Simulation summary

According to DFT-r2SCAN, TaPd6Au5 in Cmmm has a volume of the unit cell of 385.7 Å³ and a number of atoms in the cell of 24.
According to SevenNet-l3i5 (machine-learned potential), Pb2Ti3O8 in C2/m, No. 12 has a unit cell volume of 369.0 Å³ and a number of formula units Z of 2.
According to DFT-PBEsol, Mg2HfRh2Ag in P4/mmm, No. 123 has a unit-cell volume of 99.00 Å³ and a number of formula units Z of 1.
At the DFT-r2SCAN level, Th3IrSe2 in Immm, No. 71 shows a unit cell volume (Z = 2) of 325.1 Å³ and a volume per atom of 27.09 Å³.
At the SevenNet-0 (machine-learned potential) level, Sn3SiO8 in C2, No. 5 shows a unit cell volume of 431.2 Å³ and a number of atoms in the cell of 24.
According to DFT-r2SCAN, YNbC2 in Pnma, No. 62 has a unit cell volume of 223.4 Å³, a number of formula units Z of 4 and a volume per atom of 13.96 Å³.
According to PET-OMat-S+D3(BJ) (machine-learned potential), ZnIn3AsTe4 in P1, No. 1 has a volume of the conventional unit cell (Z = 1) of 287.5 Å³ and a volume per atom of 31.94 Å³.
At the HISS level, TaRh2Ga in I4/mmm, No. 139 shows a volume of the unit cell (Z = 2) of 115.4 Å³ and a volume per atom of 14.42 Å³.
According to PET-OMat (a learned potential that was trained on PBE), at its own relaxed structure and not DFT's, Ti2Ga in P63/mmc, No. 194 has a conventional cell volume of 97.20 Å³ and a number of atoms in the cell of 6.
At the MACE-MPA-0 (machine-learned potential) level, Mg4La2NdAg4 in Immm, No. 71 shows a unit cell volume (22 atoms) of 550.7 Å³.
At the r2SCAN+rVV10 level, Co2Zr2TaN5 in Cm, No. 8 shows a cell volume of 218.4 Å³ and a number of atoms in the cell of 20.
According to DFT-HSE06, CaO in P63/mmc has a cell volume (8 atoms) of 110.5 Å³.
At the DFT-PBE level, FeCoNi in Imm2, No. 44 shows a volume of the conventional unit cell of 67.02 Å³ and a number of atoms in the cell of 6.
According to DFT-PBEsol, Pd2GaSi in P4/mmm has a cell volume (Z = 1) of 56.33 Å³.
At the PET-OMat-S+D3(BJ) (machine-learned potential) level, C14H14N4O6 in P-1, No. 2 shows a unit cell volume (Z = 1) of 334.6 Å³.
At the DFT-r2SCAN level, chalcopyrite MgSiN2 shows a unit-cell volume of 168.6 Å³ and a number of atoms in the cell of 16.
According to DFT-PBEsol, Mo3Al in Fm-3m, No. 225 has a volume of the conventional unit cell (Z = 4) of 240.9 Å³.
At the WC level, cubic TiAl3 shows a unit-cell volume of 61.76 Å³ and a number of formula units Z of 1.
At the revPBE+D3(BJ) level, Cs3Bi in Fm-3m shows a unit cell volume of 850.2 Å³ and a number of formula units Z of 4.
At the r2SCAN+rVV10 level, Sr2GeSe4 in Ama2, No. 40 shows a unit cell volume (Z = 4) of 806.4 Å³.
According to PET-OMat-S (machine-learned potential), TaTiC2 in P4/mmm, No. 123 has a conventional cell volume (Z = 1) of 42.99 Å³ and a volume per atom of 10.75 Å³.
At the rVV10 level, alpha-CaSiN2 shows a conventional cell volume (Z = 16) of 791.7 Å³ and a volume per atom of 12.37 Å³.
According to DFT (LDA), Ba2SrNa in Pmmm, No. 47 has a unit cell volume of 191.1 Å³, a number of formula units Z of 1 and a volume per atom of 47.78 Å³.
At the PET-OMat-S (machine-learned potential) level, MoV2N in C2/m shows a conventional cell volume of 95.33 Å³, a number of formula units Z of 2 and a volume per atom of 11.92 Å³.